DFT-r2SCAN run on InAl5SbAs5 (space group P3m1, trigonal) finished: volume = 25 Å³/atom
r2SCAN+U+rVV10 run on sodium indium titanium bromide (NaIn2TiBr6) (space group P-1, triclinic) finished: mean electron effective mass = 5.30 m_e
Eliashberg theory (on r2SCAN's linear response, with PBEsol's spin-orbit correction) run on α-Ta5Si3 finished: Sommerfeld coefficient γ in r2SCAN, with any correction for spin-orbit coupling = 8.09 mJ/(mol K²), superconducting temperature by anisotropic Eliashberg theory in r2SCAN, with any correction for spin-orbit coupling = 0.0 K, electron-phonon coupling λ = 0.34, superconducting temperature by isotropic Eliashberg theory = 0.0 K, product of λ and the phonons' mean square energy in r2SCAN, with any correction for spin-orbit coupling = 151 meV², logarithmic mean energy of the phonons that couple in r2SCAN, with any correction for spin-orbit coupling = 16.8 meV
DFT-r2SCAN run on SrLa2HfO6 (space group R3) (remark: without LO-TO splitting) finished: highest zone-center phonon frequency = 637 cm-1
DFT-r2SCAN run on Y-Zn-Ga compound Y3Zn3Ga2 (space group Cmcm, orthorhombic) finished: field gradient Vzz (Ga) = 3.61 ×10²¹ V/m², field gradient's asymmetry (Ga) = 0.02, quadrupole coupling size (Ga) = 14.9 MHz, highest NQR line (Ga) = 7.47 MHz
r2SCAN with HSE06 band edges run on 2H-AgCoO2 (space group P63/mmc), F on O's site, in the growth that favours it most (remark: further charges may be stable) finished: formation energy with Fermi level in mid gap = 1.02 eV
HSE06+SOC run on silver indium selenide (AgIn3Se5) (space group P1, triclinic), p-type carriers finished: highest power factor over relaxation time (with a coefficient of at least 100 microvolt per K, 300 K) = 7.0 ×10¹⁰ W/(m K² s)
DFT-r2SCAN run on LiGe2O2(AsO4) (space group C2/c, monoclinic) finished: field gradient Vzz (Li) = -0.069 ×10²¹ V/m², field gradient's asymmetry (Li) = 0.33, quadrupole coupling size (Li) = 0.066 MHz, highest NQR line (Li) = 0.034 MHz, field gradient Vzz (Ge) = -5.87 ×10²¹ V/m², field gradient's asymmetry (Ge) = 0.49
DFT-r2SCAN run on Y3AgAu2Zn2In (space group Amm2, orthorhombic) finished: permittivity at 633 nm (ε1) = -5.0, permittivity at 633 nm (ε2) = 21
DFT-HSE06 run on silver manganese fluoride (Ag7MnF12) (space group P-1, triclinic) finished: theoretical band gap = 0.4 eV
r2SCAN+rVV10 with HSE06 band edges run on MgIn2SnAs4 (space group I-42m), Sb on Sn's site finished: transition level above valence band (+1/0) = 0.91 eV, transition level below conduction band (+1/0) = 0.01 eV
DFT-r2SCAN run on Zr-Ru-Ir compound Zr5Ru4Ir (space group P4/mmm, tetragonal) finished: reflectance (450 nm) = 47 %, reflectance (550 nm) = 47 %, reflectance (633 nm) = 52 %, reflectance (650 nm) = 53 %